At the r²SCAN level, Ti3MoGa2 (Cmmm) shows a volume of the unit cell (12 atoms) of 187.2 Å³ and a volume per atom of 15.60 Å³.
According to r²SCAN, ZrTiAu8 (P4/m) has a volume of the unit cell of 175.0 Å³ and a number of formula units Z of 1.
At the LDA level, InN shows a unit-cell volume of 59.93 Å³ and a number of atoms in the cell of 4.
At the SevenNet-0 (machine-learned potential) level, W2MoGeSi5 (Cm) shows a unit cell volume of 251.4 Å³, a number of atoms in the cell of 18 and a volume per atom of 13.97 Å³.
At the SevenNet-l3i5 (machine-learned potential) level, Pd2AuZn (P4/mmm) shows a volume of the unit cell (Z = 1) of 62.63 Å³.
According to r²SCAN, Ti2AsTe2 (R-3m) has a cell volume V (hexagonal axes) of 358.9 Å³ and a number of formula units Z of 3.
At the r²SCAN level, D03 TbMg3 shows a volume of the unit cell (16 atoms) of 388.5 Å³.
At the LDA level, Sc4AlInN6 (Cmmm) shows a unit cell volume (24 atoms) of 259.1 Å³.
According to HSE, In5AlP2As4 (R3) has a cell volume (hexagonal axes) of 953.5 Å³ and a number of formula units Z of 3.
At the HSE level, tetragonal SrHfO3 (I4/mcm) shows a unit-cell volume of 271.1 Å³ and a number of formula units Z of 4.
According to r²SCAN, LiZnVO4 (Pna21) has a cell volume V (28 atoms) of 360.9 Å³ and a volume per atom of 12.89 Å³.
According to SevenNet-0 (machine-learned potential), Ti3Fe5 (Im-3m) has a unit-cell volume of 200.9 Å³ and a number of formula units Z of 2.
At the r2SCAN+rVV10 level, defect chalcopyrite ZnIn2Te4 shows a unit cell volume of 467.7 Å³ and a number of formula units Z of 2.
At the r2SCAN+U level, Mg3Cr2O8 (Cmce) shows a unit-cell volume of 565.2 Å³ and a number of formula units Z of 4.
According to r²SCAN, MoW2 (Cmme) has a unit cell volume (Z = 4) of 189.8 Å³ and a volume per atom of 15.82 Å³.
At the LAK level, InGaN2 (R-3m) shows a volume of the unit cell (hexagonal axes) of 135.2 Å³ and a number of formula units Z of 3.
At the GGA-PBEsol level, NbP (Fm-3m) shows a cell volume (8 atoms) of 126.6 Å³ and a volume per atom of 15.82 Å³.
At the r²SCAN level, ScAlN2 (Cm) shows a unit cell volume (24 atoms) of 237.6 Å³.
According to GGA-PBEsol, VWO5 (Amm2) has a unit-cell volume (Z = 2) of 174.2 Å³ and a volume per atom of 12.44 Å³.
According to LDA, Cr2MoSe4Te2 (P3m1) (remark: not the ground state; doubtful) has a volume of the unit cell (Z = 1) of 186.9 Å³.
According to r²SCAN, Y2Rh5CuB2 (P4/mbm) has a unit cell volume (20 atoms) of 279.8 Å³ and a volume per atom of 13.99 Å³.
At the GGA-PBEsol level, In5As2Sb3 (I-4m2) shows a volume of the conventional unit cell of 639.3 Å³ and a number of atoms in the cell of 20.
According to r²SCAN, B1 BaS has a unit cell volume (Z = 4) of 268.5 Å³.
At the GGA-PBE level, LaY3Al8 (P-4m2) shows a cell volume of 250.9 Å³ and a number of formula units Z of 1.
According to vdW-DF-cx, Co2MnSn (Fm-3m) has a conventional cell volume of 206.9 Å³ and a number of formula units Z of 4.
At the r2SCAN+rVV10 level, Cd2SeI2 (R-3m) shows a unit cell volume (hexagonal axes, Z = 3) of 451.1 Å³ and a volume per atom of 30.07 Å³.
According to r²SCAN, SrV2PdSe8 (P-3) has a unit cell volume of 301.7 Å³ and a number of atoms in the cell of 12.
At the SevenNet-l3i5 (machine-learned potential) level, TiNbGe4 (F222) shows a volume of the unit cell of 391.6 Å³ and a number of formula units Z of 4.
According to r2SCAN+rVV10, AgGe3Te4 (Pm) has a unit cell volume (8 atoms) of 205.8 Å³.
At the MACE-MPA-0 (machine-learned potential) level, CoPtNi2N (P4/mmm) (remark: not the ground state) shows a volume of the conventional unit cell of 54.28 Å³, a number of formula units Z of 1 and a volume per atom of 10.86 Å³.
According to r²SCAN, BiMgO2Cl (Cmcm) has a cell volume (20 atoms) of 348.6 Å³ and a volume per atom of 17.43 Å³.
At the r²SCAN level, SrPdSb (I41md) shows a unit cell volume (12 atoms) of 325.9 Å³.